DFT results

| Compound | Symmetry | System | Method | Remark | Result |
|---|---|---|---|---|---|
| Zr₃PdZn₂ | P4/mmm | - | DFT (LDA) | - | enthalpy of formation -0.38 eV atom⁻¹ |
| silicon monoselenide (SiSe) | Cmc2₁ | T = 600 K | r²SCAN+rVV10 | - | cutoff frequency for 50% of the phonon heat transport in 100 nm grains 97 1/cm; cutoff frequency for 90% of the phonon heat transport in 100 nm grains 281 1/cm |
| Ca₂PdZn₄Si₃ | P-4m2 | Ni incorporated on the Zn sublattice (site 3 of 3), on 1 of 12 sublattice sites | DFT-PBEsol | doubtful: it relaxed to a cell whose proportions differ from the given one's by over 8% | D(E) averaged from about 0.4 eV below to about 0.4 eV above E_F 0.372 states/eV per atom |
| chromium silicon tritelluride (CrSiTe₃) | R-3 | - | r²SCAN+rVV10 | - | monolayer electron affinity 4.43 eV; net magnetisation M of the isolated layer 3 μB per formula unit; layer thickness d (between outermost atomic centres) 3.46 Å; layer strain upon isolation from the bulk -0.3 %; bulk layer spacing d 6.95 Å; shortest interatomic distance between layers 4.14 Å |
| Mg₃CdS₄ | P-43m | - | DFT-HSE06 | - | theoretical minimum vertical gap between the valence and conduction bands 3.77 eV; bandgap calculated with spin–orbit coupling (SOC) 3.75 eV |
| Cd3BeS4 | I-42m | - | DFT-HSE06 | - | electronic contribution to the dielectric constant 5.19; refractive index 2.28; n_max − n_min 0.019; reflectance in the transparent region below the gap 0.152; electronic polarizability 24.5 Å³ per formula unit |
| BaGeTeO₆ | P-31c | T = 300 K | DFT-r2SCAN | - | wavenumber below which vibrational modes carry 50% of the heat current 70 1/cm; wavenumber below which vibrational modes carry 90% of the heat current 272 1/cm |
| La2Pt3Si5 | Ibam | - | DFT-r2SCAN | - | intrinsic resistivity at 300 K 44.2 μΩ·cm |
| Na₃Ba₂CaP₂As | Amm2 | - | DFT-PBEsol | doubtful | one-third of the trace of the high-frequency dielectric tensor 8.966; mean long-wavelength refractive index 2.994 |
| FeAlF₅ | Immm | - | r²SCAN+U | - | rate of change of the band gap with pressure -6.3 meV/GPa; theoretical derivative of the band gap with respect to ln V 0.69 eV; theoretical derivative of the smallest direct gap with respect to ln V 0.62 eV; d ln M/d ln V 0.02; incompressibility K 109 GPa |
| Sr₂BiScO₆ | P2₁/c | Mg incorporated on the Sc sublattice | DFT-HSE06 | - | double donor level (2+/+) above E_v 0.70 eV; double donor level (2+/+) below E_c 3.01 eV; transition level (+/−) above E_v 0.95 eV; transition level (+/−) below E_c 2.75 eV |
| zinc-blende AlSb (110)/tetragonal MgF₂ (110) interface | - | - | r²SCAN+rVV10 | - | work of interfacial separation 0.34 J/m²; shortest nearest-neighbor distance across the interface 1.90 Å; interfacial dipole 0.49 eV |